First-principles data

Calculations on trigonal TiW$_3$S$_7$Te in P3m1 with HSE06+D3(BJ) yield a unit-cell volume (12 atoms) of 212.8 Å³.
With DFT (r2SCAN), we obtain for orthorhombic La$_4$SbSe$_2$S in Fmmm a unit-cell volume of 1886 Å³ and a number of atoms in the cell of 64.
With DFT (r2SCAN), we obtain for cubic WSe$_3$ (tungsten triselenide) in Pm-3m a volume of the conventional unit cell of 118.0 Å³ and a number of formula units Z of 1.
With r2SCAN+rVV10, we obtain for 2H-tantalum(IV) telluride in P6$_3$/mmc a volume of the unit cell of 166.5 Å³ and a number of atoms in the cell of 6.
Calculations on tetragonal TlK$_4$CuO$_2$S in P4/mmm with MS-B86bl yield a unit cell volume (Z = 1) of 259.3 Å³.
With DFT (r2SCAN), we obtain for ThB6 in Pm-3m a unit cell volume (7 atoms) of 69.37 Å³.
Calculations on zincblende zinc telluride with PET-OMat-S (machine-learned potential) yield a unit-cell volume of 236.3 Å³ and a number of formula units Z of 4.
With r2SCAN+D3(BJ), we obtain for monoclinic ordered Zr$_{0.5}$Ti$_{0.5}$S$_2$ in P2/m a cell volume V (6 atoms) of 125.1 Å³.
With PET-MAD-S 1.6 (machine-learned potential), we obtain for orthorhombic CaY$_2$Au$_2$AgIn$_3$ in Imm2 a unit cell volume of 830.9 Å³ and a number of formula units Z of 4.
With DFT (r2SCAN), we obtain for cubic Li$_3$NbS$_4$ in P-43m a cell volume V of 173.6 Å³, a number of formula units Z of 1 and a volume per atom of 21.70 Å³.
With DFT (PBE), we obtain for orthorhombic BiAlPAs in Pmm2 a conventional cell volume of 112.3 Å³ and a number of formula units Z of 1.
Calculations on orthorhombic ZrTe$_2$ (zirconium(IV) telluride) in Cmc2$_1$ with r2SCAN+D3(BJ) yield a unit cell volume of 377.7 Å³ and a number of formula units Z of 4.